* tetragonal ZrRuAl$_{5}$ (P4/mmm): DFT (r2SCAN) conventional cell volume (Z = 1) 118.4 Å³, volume per atom 16.91 Å³
* SnO (Pbcm): r2SCAN+rVV10 conventional cell volume (Z = 4) 141.8 Å³, volume per atom 17.72 Å³
* orthorhombic Ag$_{2}$SiTe$_{2}$Se (Cmc2$_{1}$): r2SCAN+rVV10 conventional cell volume 668.6 Å³, number of atoms in the cell 24, volume per atom 27.86 Å³
* RbN3 (R-3m): rMS-RPBEl conventional cell volume (hexagonal axes) 321.8 Å³, number of formula units Z 3, volume per atom 26.81 Å³
* rhombohedral Mg$_{3}$Ga$_{2}$O$_{6}$ (R3m): DFT-PBEsol conventional cell volume (hexagonal axes, Z = 3) 367.1 Å³
* tetragonal MgHgS$_{2}$ (P$\bar{4}$m2): WC conventional cell volume 97.73 Å³, number of formula units Z 1
* cubic B$_{6}$Bi (Pm$\bar{3}$m): DFT (r2SCAN) conventional cell volume 74.69 Å³, number of atoms in the cell 7
* tetragonal MgLaSn (I4/mmm): SevenNet-0 (machine-learned potential) conventional cell volume (12 atoms) 348.5 Å³
* PtZn6Ge (Fm-3m): DFT-PBEsol conventional cell volume 457.3 Å³, number of atoms in the cell 32
* tetragonal MnPdCo$_{2}$ (P4mm): MACE-MPA-0 (machine-learned potential) conventional cell volume 102.6 Å³, number of formula units Z 2
* orthorhombic Ba$_{2}$MgAu (Amm2): OFR2 conventional cell volume 295.0 Å³, number of atoms in the cell 8
* tetragonal CoIn$_{2}$ (P4/mmm): DFT-PBEsol conventional cell volume (Z = 1) 56.52 Å³
* orthorhombic Mo$_{4}$N$_{3}$ (Imm2): DFT (r2SCAN) conventional cell volume 151.9 Å³, number of atoms in the cell 14
* tetragonal CuSeO$_{3}$ (P4/nmm): r2SCAN+rVV10 conventional cell volume (10 atoms) 143.5 Å³
* tetragonal MnZnGa (P4/nmm): SevenNet-0 (machine-learned potential) conventional cell volume (6 atoms) 91.52 Å³, volume per atom 15.25 Å³
* PbSi3 (Pmmn): DFT (r2SCAN) conventional cell volume (Z = 2) 194.6 Å³
* trigonal ZrMo$_{2}$S$_{8}$ (P$\bar{3}$m1): HSE06+D3(BJ) conventional cell volume 261.0 Å³, number of atoms in the cell 11
* orthorhombic NaAg$_{3}$HfS$_{4}$ (Ima2): hybrid DFT (HSE06) conventional cell volume 907.8 Å³, number of atoms in the cell 36, volume per atom 25.22 Å³
* tetragonal Ru$_{4}$IrCoSi$_{2}$ (P$\bar{4}$m2): PET-OMat-S (machine-learned potential) conventional cell volume (Z = 1) 107.9 Å³
* trigonal Cr$_{4}$CN$_{2}$Cl$_{2}$ (P$\bar{3}$m1): r2SCAN+rVV10 conventional cell volume 107.7 Å³, number of formula units Z 1
* tetragonal Hf$_{2}$RuAu (P4/nmm): DFT (r2SCAN) conventional cell volume (8 atoms) 144.6 Å³
* Ti2AlN (R-3m): DFT-PBEsol conventional cell volume (hexagonal axes, Z = 3) 155.8 Å³
* triclinic Mn$_{13}$Si$_{2}$ (P$\bar{1}$): DFT (r2SCAN) conventional cell volume 196.8 Å³, number of atoms in the cell 15
* cubic ZrRhCo$_{4}$ (F$\bar{4}$3m): DFT-PBEsol conventional cell volume (Z = 4) 300.5 Å³